Simulation summary

We ran r²SCAN on zinc sulfide (space group P63mc) and found that its Kurtz–Perry effective second-harmonic generation coefficient d_KP is 6.14 pm/V, its largest nonlinear optical coefficient d with fundamental and second harmonic polarised in the same direction is 11.5 pm/V and its Miller's delta is 0.071 pm/V.
We ran r²SCAN on MgAl2Se4 (space group I-4) and found that its Kurtz–Perry effective second-harmonic generation coefficient d_KP is 8.04 pm/V, its largest nonlinear optical coefficient d with fundamental and second harmonic polarised in the same direction is 11.0 pm/V and its Miller's delta is 0.127 pm/V.
We ran r²SCAN on BiAlO3 (space group P4mm) and found that its Kurtz–Perry effective second-harmonic generation coefficient d_KP is 4.48 pm/V, its largest nonlinear optical coefficient d with fundamental and second harmonic polarised in the same direction is 5.65 pm/V and its Miller's delta is 0.059 pm/V.
We ran r²SCAN on W3MoSe6S2 (space group P3m1) and found that its Kurtz–Perry effective second-harmonic generation coefficient d_KP is 9.38 pm/V, its largest nonlinear optical coefficient d with fundamental and second harmonic polarised in the same direction is 13.6 pm/V and its Miller's delta is 0.007 pm/V.
We ran r²SCAN on Zr2ON2 (space group P1) and found that its Kurtz–Perry effective second-harmonic generation coefficient d_KP is 12.2 pm/V, its largest nonlinear optical coefficient d with fundamental and second harmonic polarised in the same direction is 18.0 pm/V and its Miller's delta is 0.055 pm/V.
When Ga3AlN4 (space group Cm) is calculated with r²SCAN, the Kurtz–Perry effective second-harmonic generation coefficient d_KP is 1.48 pm/V, the largest nonlinear optical coefficient d with fundamental and second harmonic polarised in the same direction is 1.99 pm/V and the Miller's delta is 0.022 pm/V.
We ran r²SCAN on Cu3VTeS3 (space group R3m) and found that its Kurtz–Perry effective second-harmonic generation coefficient d_KP is 20.8 pm/V, its largest nonlinear optical coefficient d with fundamental and second harmonic polarised in the same direction is 26.3 pm/V and its Miller's delta is 0.067 pm/V.
When chalcopyrite silver gallium sulfide (space group I-42d) is calculated with r²SCAN, the Kurtz–Perry effective second-harmonic generation coefficient d_KP is 13.1 pm/V, the largest nonlinear optical coefficient d with fundamental and second harmonic polarised in the same direction is 17.8 pm/V and the Miller's delta is 0.090 pm/V.
We ran r²SCAN on ZnBeSe2 (space group Pmn21) and found that its Kurtz–Perry effective second-harmonic generation coefficient d_KP is 9.01 pm/V, its largest nonlinear optical coefficient d with fundamental and second harmonic polarised in the same direction is 13.0 pm/V and its Miller's delta is 0.073 pm/V.
When ZnInAlTeSe3 (space group P1) is calculated with r²SCAN, the Kurtz–Perry effective second-harmonic generation coefficient d_KP is 32.5 pm/V, the largest nonlinear optical coefficient d with fundamental and second harmonic polarised in the same direction is 53.0 pm/V and the Miller's delta is 0.164 pm/V.
We ran r²SCAN on AgAlTeS (space group I212121) and found that its Kurtz–Perry effective second-harmonic generation coefficient d_KP is 9.83 pm/V, its largest nonlinear optical coefficient d with fundamental and second harmonic polarised in the same direction is 13.4 pm/V and its Miller's delta is 0.058 pm/V.
When Ba2YInTe5 (space group Cmc21) is calculated with r²SCAN, the Kurtz–Perry effective second-harmonic generation coefficient d_KP is 42.9 pm/V, the largest nonlinear optical coefficient d with fundamental and second harmonic polarised in the same direction is 76.7 pm/V and the Miller's delta is 0.152 pm/V.
When CdGaON (space group Pca21) is calculated with r²SCAN, the Kurtz–Perry effective second-harmonic generation coefficient d_KP is 16.0 pm/V, the largest nonlinear optical coefficient d with fundamental and second harmonic polarised in the same direction is 31.1 pm/V and the Miller's delta is 0.154 pm/V.
We ran r²SCAN on LiSr4Si4N8F (space group P4nc) and found that its Kurtz–Perry effective second-harmonic generation coefficient d_KP is 0.28 pm/V, its largest nonlinear optical coefficient d with fundamental and second harmonic polarised in the same direction is 0.30 pm/V and its Miller's delta is 0.008 pm/V.